Simulation summary

1. Fe₆IrSi in R3̄m, no. 166, constrained to the Fe₆IrGa lattice: r2SCAN mean distance to the closest neighbouring atom 2.490 angstrom, avg. NN distance at the Si site (8 neighbors) 2.522 angstrom
2. CaMg₂MnSe₄ in I4/mmm, no. 139: r2SCAN Ca RMS displacement per axis at 298 K 0.094 angstrom, Mg RMS displacement per axis at 298 K 0.122 angstrom, Mn RMS displacement per axis at 298 K 0.124 angstrom, Se RMS displacement per axis at 298 K 0.095 angstrom